Computed values

crystal	symmetry	method	total magnetic moment per atom [μB per atom]
L12 Rh3Ti	-	r²SCAN	0.00
K2Ti2O5	Fddd	r2SCAN+U	0.00